Calculated properties

At the r2SCAN level, tetragonal Co$_2$Hf$_2$Sc (P4/mbm, tetragonal) shows a volume of 17 Å³/atom.

At the HSE06 level, La4Se3S3 (Pmc21) shows a theoretical smallest direct gap of 1.535 eV.

At the r²SCAN+rVV10 level, γ-palladium chloride shows an energy above hull of 0.0 meV/atom, a cohesive energy of 3.07 eV/atom and a density of 4.53 g/cm³. In experiments on PdCl2 (phase not stated), the cohesive energy is 2.83 eV per atom (heats of formation). In experiments on PdCl2 (rhombic, Pnnm), the density is 4 g/cm³.

According to r2SCAN, trigonal Ge$_2$La$_3$O$_{14}$SbZn$_3$ (P321, trigonal) (remark: signs depend on the cell's orientation) has a second-harmonic coefficient (d11) of -2.69 pm/V.

According to r2SCAN, monoclinic Gd$_3$NOSe$_2$ (C2/m, monoclinic) (300 K) has a lattice thermal conductivity of 4.0 W/(m K), an isotopically pure lattice thermal conductivity of 4.1 W/(m K), a lattice thermal conductivity in 100 nm grains of 2.8 W/(m K), a lattice thermal diffusivity of 2.3 mm²/s, an isochoric heat capacity of 1.72 MJ/(m³ K) and a heat capacity weighted anharmonic linewidth percent of frequency of 1.2.

According to BLYP, AgO (P42/mmc) has a lowest optical phonon at the zone centre (negative if imaginary) of 117.1 cm⁻¹.

According to r2SCAN, tetragonal dimolybdenum boride has a colour CIELAB (L*) of 80, a colour CIELAB (a*) of -2, a colour CIELAB (b*) of 2 and a colour CIELAB (C*) of 3.

According to r2SCAN, monoclinic AgF$_6$Rb$_2$Y (P2$_1$/c, monoclinic) has a field gradient Vzz (Rb) of -2.31 ×10²¹ V/m², a field gradient's asymmetry (Rb) of 0.67, a quadrupole coupling size (Rb) of 7.45 MHz, a highest NQR line (Rb) of 4.00 MHz, a field gradient Vzz (Ag) of -0.77 ×10²¹ V/m² and a field gradient's asymmetry (Ag) of 0.96.

According to r2SCAN, rhombohedral CaGeTe$_2$ (R$\bar{3}$m, rhombohedral) (pressure: 1 GPa) (remark: without LO-TO splitting) has a highest zone-center phonon of 200 cm-1.

According to r2SCAN, ReO3-type aluminium fluoride has a shear modulus of 84 GPa and a Young's modulus of 210 GPa.

According to r2SCAN, orthorhombic AlCaIr$_2$La (Imm2, orthorhombic) has an electrons per atom (filled shells, Al 3p) of 2.2 and a band centre from the Fermi level (filled shells, Al 3p) of -3.15 eV.

At the HSE06 + spin-orbit coupling level, conduction-band electrons in monoclinic AlBa$_2$Te$_4$ (P2$_1$/m, monoclinic) shows a Seebeck coefficient at 600 K (doping 1e+18 per cm³) of 1 μV/K, a Seebeck coefficient at 600 K (doping 1e+19 per cm³) of 1 μV/K, a Seebeck coefficient at 600 K (doping 1e+20 per cm³) of 0 μV/K and a Seebeck coefficient at 600 K (doping 1e+21 per cm³) of 4 μV/K.

At the PBEsol+SOC level, A15 AuTa$_3$ ([001] axis strained uniaxially by -0.5%) shows a density of states within about 0.2 eV of the Fermi level of 1.356 states/eV per atom.

At the r²SCAN+rVV10 level, rhombohedral Cl$_6$Na$_2$RbY (R3, rhombohedral) shows an electron density of states mass of 18 m_e, an effective density of conduction states at 300 K of 1.9e+21 per cm³, a distance to the next conduction band of 0.01 eV, a hole mass of 7.5 m_e, a hole density of states mass of 16 m_e and an effective density of valence states at 300 K of 1.6e+21 per cm³.

At the r2SCAN level, NaPbRhF6 (P42nm) shows a hole mass (in the ab plane) of 16 m_e and a hole mass (along c) of 4.6 m_e.

At the HSE06 level, tetragonal AgInMn$_2$Se$_4$ (I$\bar{4}$2m, tetragonal) shows an electronic permittivity of 6.07, a refractive index of 2.46, a birefringence of 0.005, a reflectance below the gap of 0.179 and an electronic polarisability of 31.2 Å³ per formula unit.

At the r²SCAN+rVV10 level, Rb3CeU2Se6 (C2/m) shows an electron density of states mass of 0.77 m_e, an effective density of conduction states at 300 K of 1.7e+19 per cm³, a distance to the next conduction band of its spin of 0.18 eV, a distance to the conduction bottom of the other spin of 0.36 eV, a hole mass of 3.6 m_e and a hole density of states mass of 6.0 m_e.

At the PET-MAD-S 1.6 (machine-learned potential) level, orthorhombic AlTa$_2$Zr$_3$ (Cmmm, orthorhombic) shows an elastic Debye temperature of 262.9 K.

At the SevenNet-0+D3(BJ) (machine-learned potential) level, trigonal ordered Ga$_{0.5}$Al$_{0.5}$Te$_{0.375}$Se$_{0.125}$S$_{0.5}$ (P3m1, trigonal) ([11$\bar{2}$0] axis strained uniaxially by -3%) shows a volume of 24 Å³/atom.

At the r²SCAN with HSE06 band edges level, Sc vacancy in YScO3 (Ibca) (site 8b at 0.25 0.25 0.25, in the growth that favours it most) (remark: further charges may be stable) shows a formation energy with Fermi level at valence band top (charge +3) of 3.71 eV, a formation energy with Fermi level at valence band top (charge +2) of 4.44 eV, a formation energy with Fermi level at valence band top (charge +1) of 5.17 eV, a formation energy with Fermi level at valence band top (charge 0) of 6.19 eV, a formation energy with Fermi level at valence band top (charge -1) of 7.24 eV and a formation energy with Fermi level at valence band top (charge -2) of 8.23 eV.

According to r2SCAN, orthorhombic Ba$_2$Nb$_2$O$_7$ (Cmc2$_1$, orthorhombic) has a strongest infrared line of 73 cm-1, a strongest infrared line's intensity of 2048 km/mol, a total infrared intensity of 14744 km/mol and a highest polar longitudinal frequency of 873 cm-1.

According to r2SCAN, LuNbO4 (P2/c) has a field gradient Vzz (Lu) of -7.96 ×10²¹ V/m², a field gradient's asymmetry (Lu) of 0.85, a quadrupole coupling size (Lu) of 672 MHz, a highest NQR line (Lu) of 133 MHz, a field gradient Vzz (Nb) of -12.9 ×10²¹ V/m² and a field gradient's asymmetry (Nb) of 0.09.

According to r2SCAN, K2LaPuO6 (Fm-3m) has a sizes of spin moments (with spin-orbit coupling, Pu) of 1.08 μB.

According to r²SCAN+rVV10, tetragonal GeLa$_4$Te$_3$ (I4/mmm, tetragonal) has a mean Bader basin volume (La) of 24.6 Å³, a mean Bader basin volume (Ge) of 39.9 Å³ and a mean Bader basin volume (Te) of 42.1 Å³.